Simulation summary

Formula, Symmetry, Case, Theory, Result
Al4AgCo2Ir, No. 166, -, MACE-MPA-0 (machine-learned potential), ΔE_f -0.48 eV per atom
L12 Co3V, -, "substitutional Hf impurity at the vanadium site (Hf_V), 25% Hf doping", HISS, electronic density of states near the Fermi level (within about 0.4 eV) 0.226 states/eV per atom